Calculations on Ca2HfTaP4 [#10] with DFT (r2SCAN) yield an unscreened Drude ħω_p of 3.69 eV, a minimum unscreened plasma energy over polarizations of 2.61 eV, a lowest bulk plasmon energy of 17.73 eV, a percentage of solar radiation absorbed by an opaque slab of 59 %, a daylight transmittance of a 10 nm film of 44 % and a spectral width of the hyperbolic regime of 0.01 eV.